Simulation summary

Within DFT-r2SCAN, InCoMg (No. 47) is found to have a PDOS(E_F) of cobalt 3d orbitals per eV per atom of Co of 0.21, a PDOS(E_F) of indium 5s orbitals per eV per atom of In of 0.001 and a PDOS(E_F) of indium 5p orbitals per eV per atom of In of 0.037.
Ni on Bi's site in BiIn3S4 (Cc) was studied in r²SCAN+rVV10 with HSE06 band edges, where its number of unpaired electrons in the +3 charge state equals 0.00, its number of unpaired electrons in the +2 charge state equals 1 and its number of unpaired electrons in the +1 charge state equals 0.00.
Within r²SCAN+D3(BJ), the (001) face of GeSiO4 (No. 113) (thickness t = 16.7 Å) (remark: doubtful: it includes the strain energy of another functional's geometry) is found to have a surface energy σ of 3.07 J m⁻².
The (100) face of SnTa2Se4 (No. 44) (thickness t = 8.5 Å) was studied in DFT-r2SCAN, where its WF equals 4.32 eV.
Within DFT-r2SCAN, CoFe3W2 (No. 194) is found to have an ε_2 at 0.5 eV excluding the intraband (Drude) term of 98, an ε_2 at 0.75 eV excluding the intraband (Drude) term of 68, an ε_2 at 1 eV excluding the intraband (Drude) term of 45, an ε_2 at 1.25 eV excluding the intraband (Drude) term of 39, an ε_2 at 1.5 eV excluding the intraband (Drude) term of 36 and an ε_2 at 2 eV excluding the intraband (Drude) term of 33.
Within DFT-HSE06, a Rh self-interstitial in rhodium(III) oxide(II) is found to have an E(0/−) - E_VBM of 2.50 eV and an E_CBM - E(0/−) of 0.04 eV.
A Sb vacancy in KSb (No. 14) (4e (0.32, 0.6, 0.29)) was studied in DD-RSH-CAM, where its E(+/−) - E_VBM equals 1.07 eV.
SrLuCuSe3 (Cmcm) was studied in DFT-r2SCAN, where its magnitude of C_Q(Lu) equals 185 MHz, its maximum lutetium nuclear quadrupole resonance (NQR) frequency equals 38.3 MHz, its electric field gradient (EFG) V_zz at copper nuclei equals 1.11 ×10²¹ V/m², its EFG asymmetry parameter η at the Cu site equals 0.60, its magnitude of C_Q(Cu) equals 5.88 MHz and its maximum copper nuclear quadrupole resonance (NQR) frequency equals 3.11 MHz.
HgLiRbTe2 (No. 62) was studied in HSE06+D3, where its theoretical bandgap energy equals 1.54 eV.
Na3Ce2AgSe6 (C2/m) was studied in r²SCAN+rVV10, where its electric field gradient (EFG) V_zz at silver nuclei equals 1.63 ×10²¹ V/m² and its EFG asymmetry parameter η at the Ag site equals 0.01.
Within r²SCAN+rVV10, K2SeS5 (No. 1) is found to have an energy above the ground-state hull of 103 meV/atom, an E_coh per atom of 3.02 eV/atom and a calculated density of 2.18 g/cm3.
Within PBEsol+DMFT, ZrCo2Si2 (No. 139) is found to have a largest lasting magnetic moment of any d shell in the paramagnetic regime of 0.109 Bohr magnetons, a maximum instantaneous local moment of a d shell of 1.354 Bohr magnetons and a quasi-particle mass in units of the bare band mass of 1.230.
SrSn2O3 (Pcca) was studied in G0W0 with spin-orbit coupling, where its theoretical bandgap energy equals 3.72 eV.
Within MS1, Au substituting for Ni in HfNiP2 (No. 129) (sublattice concentration 1/8) (remark: doubtful: it includes the strain energy of another functional's geometry) is found to have an energy of substitution of 2.08 eV.
Li substituting for Ca in calcium indate (No. 227) was studied in r²SCAN with HSE06 band edges (remark: further charges may be stable), where its ZPL (e⁻ capture at q = 0) equals 2.43 eV, its d_FC (electron capture, initial charge state 0) equals 1.04 eV, its average vibrational quantum for electron capture by a centre of charge 0 equals 47 meV, its lower-bound estimate of the Huang–Rhys parameter S for electron trapping in charge state 0 equals 22.1, its classical barrier for nonradiative electron capture in the 0 charge state equals 0.46 eV and its emission peak energy for radiative electron capture in charge state 0 equals 1.39 eV.
The (110) surface of MnSb2O4 (P42/mbc) (ending in O over Sb and O) was studied in r²SCAN+U, where its shift of the outer O atoms toward the vacuum, relative to the slab midplane equals -0.01 Å.